First-principles data

According to HSE06 hybrid DFT, orthorhombic PuPb [#65] (remark: another spin order may be lower) has a magnetic moment of 5.66 μB per formula unit.
At the HSE06 hybrid DFT level, tetragonal NpB6 [#123] shows a magnetic moment of 0.00 μB per formula unit.
According to HSE06 hybrid DFT, perovskite ThTaN3 has a magnetic moment per formula unit of 0.00 μB.
At the r2SCAN meta-GGA level, MnFeSi2 [P21] shows a magnetic moment of 3.15 μB/formula unit.